DFT results

Q: What does r2SCAN+rVV10 with HSE06 band edges give for a film of Ni (111) on ZnWO₄ (010)?
A: The n-type Schottky barrier height is 0.63 eV.

Q: What does r2SCAN give for Zr₃Cu₂Al₇ (space group R-3m)?
A: The G-modulus is 90.8 GPa, the Young's modulus is 219 GPa, the Poisson's coefficient ν is 0.21, the ρ is 4.98 g/cc, the bulk modulus is 125 GPa and the universal elastic anisotropy index is 0.01.

Q: What does r2SCAN give for L12 Pt₃Al (+1.6% biaxial strain parallel to (110), zero out-of-plane strain)?
A: The lowest optical phonon frequency at Γ (imaginary shown as negative) is 83.86 1/cm.

Q: What does r2SCAN give for NaTl₂Rh₃F₁₂ (space group R-3m)?
A: The m* of holes parallel to the (001) plane is 6.3 m0 and the c-axis hole effective mass is 23 m0.

Task: estimate the r2SCAN result for BaLa₂In₂S₇ (space group Pbam).
Answer: G-modulus 30.7 GPa, Young's modulus 78.0 GPa, Poisson's coefficient ν 0.27, ρ 4.83 g/cc, bulk modulus 56.2 GPa and universal elastic anisotropy index 0.13

Q: What does r2SCAN give for AlSiP (space group R3m)?
A: The in-plane strain for the best match to a 4H-SiC(0001) substrate without symmetry breaking is 7.8 %, the minimum matching area on 4H-SiC(0001) within 2% lattice mismatch is 156 Å², the in-plane strain for the best simple match to a 4H-SiC(0001) substrate without symmetry breaking is 20.2 % and the epitaxial strain on 4H-SiC(0001) at the optimal simple lattice match is 20.2 %.

Task: estimate the PBEsol result for Na₂YBiO₄ (space group P2/m) (under 5 GPa pressure).
Answer: average volume per atom 13.5 Å³/atom

Q: What does PBEsol give for ReAlSn (space group I4mm)?
A: The average volume per atom is 16.3 Å³/atom.

Task: estimate the AM05 result for Sr₂AuNi₂ (space group Immm).
Answer: N(E) within ~0.2 eV of E_F 0.550 states/eV per atom

Task: estimate the r2SCAN+rVV10 result for Cu₃TaTe₃Se (space group R3m).
Answer: compression modulus 39 GPa

Q: What does r2SCAN+U give for TlNiAsO4 (space group R-3)?
A: The electron band mass is 1.10 m0.

Task: estimate the HSE06 result for PdGaSn (space group F-43m).
Answer: theoretical bandgap 0.00 eV

Q: What does r2SCAN+rVV10 with HSE06 band edges give for the orthorhombic YCuS₂ (001)/triclinic Mg₂V₂O₇ (001) heterojunction?
A: The valence band offset (film relative to the substrate) is 2.30 eV and the conduction band offset (film relative to the substrate) is 0.726 eV.

Q: What does r2SCAN give for wolframite-type ScNbO₄?
A: The self-trapped electron level depth is 1.18 eV and the electron self-trapping energy is 0.40 eV.

Q: What does r2SCAN with spin–orbit coupling give for Sc₃Zr₃FeBi₂ (space group P-62m)?
A: The orbital magnetic moment of scandium with spins along c is -0.003 μ_B and the orbital magnetic moment of zirconium with spins along c is 0.001 μ_B.

Q: What does HSE06 give for La on Ba's site in BaHfN2 (space group P4/nmm)?
A: The ε(0/+) − E_v is 2.29 eV and the E_c − ε(0/+) is 0.00 eV.

Q: What does r2SCAN with spin–orbit coupling give for Ni₉PdSb₂ (space group P4/mmm)?
A: The spin-only saturation magnetization μ₀M_s is 0.17 T.

Task: estimate the r2SCAN+U result for Fe₃CrSn₂(PO₄)₆ (space group R3).
Answer: formation enthalpy -2.19 eV atom⁻¹

Q: What does r2SCAN shifted to the HSE06 gap give for Li₁₆Ta₂ON₈ (space group R-3)?
A: The refractive index extrapolated to infinite wavelength is 2.10, the ε_inf is 4.39, the refractive index n (λ = 589 nm) is 2.16, the birefringence Δn at long wavelengths is 0.013, the Δn(589 nm) is 0.017 and the Abbe number (ν_d) is 23.

Task: estimate the MACE-MPA-0 (machine-learned potential) result for Sr₂Sb₂O₅ (space group C2/m).
Answer: average volume per atom 18.5 Å³/atom

Q: What does r2SCAN+rVV10 give for I4/mmm MoSi2(110) on Imma MgB7(001)?
A: The shortest interfacial contact distance is 2.04 angstrom and the interface dipole potential step ΔV is 0.22 eV.

Q: What does r2SCAN give for Al on Hf's site next to La on Hf's site in monoclinic HfO2 (space group P21/c)?
A: The E(d = 4.54 Å) − E(nearest pair) for q = -2 (lowest found) is 0.58 eV.

Q: What does r2SCAN+rVV10 give for 1L-GaTe contacted by TaSe₂?
A: The unrelaxed separation energy per unit area is 0.256 J m⁻², the vertical separation d_z at the interface is 3.57 angstrom, the contact work function is 5.62 eV and the vacuum level (VL) shift due to the added sheet is -0.463 eV.

Task: estimate the r2SCAN result for Nb₄AuGeC₂ (space group P-6m2).
Answer: total DOS at the Fermi energy calculated with SOC 0.56 per eV per atom

Q: What does r2SCAN give for HgPb₂Cl₄ (space group C2/m) (lattice parameters set to HgPb₂Br₄ values)?
A: The average nearest-neighbor distance ⟨d_NN⟩ is 2.898 angstrom and the avg. 1NN shell distance (Cl site) is 3.085 angstrom.

Q: What does r2SCAN give for MnRh₂Te₂Se₂ (space group C2/m)?
A: The elastic stiffness C46 is -0.1 GPa.

Q: What does r2SCAN give for Y₄Mg₅Co₂ (space group P2/m)?
A: The G-modulus is 16.7 GPa, the Young's modulus is 44.4 GPa, the Poisson's coefficient ν is 0.33, the ρ is 3.64 g/cc, the bulk modulus is 43.0 GPa and the universal elastic anisotropy index is 0.91.

Q: What does r2SCAN give for Cr₂Ni₉Cu (space group P4/mmm)?
A: The avg. Bader vol. (Cr) is 9.7 Å3, the avg. Bader vol. (Ni) is 11.2 Å3 and the avg. Bader vol. (Cu) is 10.6 Å3.

Q: What does optPBE-vdW give for LiHS (space group Ama2) (lattice parameters set to LiHSe values)?
A: The lowest optical phonon frequency at Γ (imaginary shown as negative) is 123.4 1/cm.

Task: estimate the r2SCAN+rVV10 result for Th₂OsI₂ (space group R-3m).
Answer: EFG V_zz (Th) -17.5 ×10²¹ V/m², Th-site field-gradient asymmetry parameter 0.00, size of the Th NMR quadrupolar coupling C_Q 1312 MHz, max. NQR freq. (Th) 394 MHz, EFG V_zz (I) 5.69 ×10²¹ V/m² and I-site field-gradient asymmetry parameter 0.00

Q: What does r2SCAN give for InSiP₃ (space group Pnma) (600 K)?
A: The cubic anharmonicity of the forces at classical thermal amplitudes as a percentage of the harmonic term is 22, the percent 4-phonon contribution to τ⁻¹ of heat-carrying phonons is 19 and the percent of lattice heat conduction due to interband phonon tunneling is 10.

Task: estimate the HSE06 result for YAuSi (space group P63mc).
Answer: formation enthalpy -0.91 eV atom⁻¹